DFT results

vacancy-ordered double perovskite potassium hexachlorotitanate
functional: r²SCAN+rVV10
principal EFG component Vzz at the K site: 0.00 ×10²¹ V/m²
principal EFG component Vzz at the Ti site: 0.00 ×10²¹ V/m²
principal EFG component Vzz at the Cl site: 7.04 ×10²¹ V/m²
ηQ(Cl): 0.00
magnitude of e²qQ/h at the Cl site: 13.9 MHz
frequency of the uppermost Cl NQR line: 6.95 MHz

SnN2Te2 in C2/m
functional: r²SCAN+rVV10
principal EFG component Vzz at the Te site: -7.99 ×10²¹ V/m²
ηQ(Te): 0.06

AuPd₁₂B₄ in Im3̄
functional: r2SCAN meta-GGA
principal EFG component Vzz at the Pd site: 4.10 ×10²¹ V/m²
ηQ(Pd): 0.90
magnitude of e²qQ/h at the Pd site: 65.4 MHz
frequency of the uppermost Pd NQR line: 17.6 MHz
principal EFG component Vzz at the Au site: 0.00 ×10²¹ V/m²
principal EFG component Vzz at the B site: 0.20 ×10²¹ V/m²

SnZnHf₄C₂ in P6̄m2
functional: r2SCAN meta-GGA
principal EFG component Vzz at the C site: 0.18 ×10²¹ V/m²
ηQ(C): 0.00

Cd₂Au₂AgMgY₃ in Amm2
functional: r2SCAN meta-GGA
principal EFG component Vzz at the Mg site: -0.08 ×10²¹ V/m²
ηQ(Mg): 0.37
magnitude of e²qQ/h at the Mg site: 0.387 MHz
frequency of the uppermost Mg NQR line: 0.113 MHz
principal EFG component Vzz at the Ag site: -2.73 ×10²¹ V/m²
ηQ(Ag): 0.40

CdVCe₂As₂O₂ in P4̄m2
functional: r2SCAN meta-GGA
principal EFG component Vzz at the As site: -6.25 ×10²¹ V/m²
ηQ(As): 0.68
magnitude of e²qQ/h at the As site: 47.0 MHz
frequency of the uppermost As NQR line: 25.2 MHz

lead(IV) sulfide in Pnnm
functional: r²SCAN+rVV10
principal EFG component Vzz at the Pb site: 8.83 ×10²¹ V/m²
ηQ(Pb): 0.22
principal EFG component Vzz at the S site: 23.6 ×10²¹ V/m²
ηQ(S): 0.13
magnitude of e²qQ/h at the S site: 39.7 MHz
frequency of the uppermost S NQR line: 19.9 MHz

Cs2YGaCl6 in P21/c
functional: r²SCAN+rVV10
principal EFG component Vzz at the Ga site: 0.23 ×10²¹ V/m²
ηQ(Ga): 0.68
magnitude of e²qQ/h at the Ga site: 0.935 MHz
frequency of the uppermost Ga NQR line: 0.502 MHz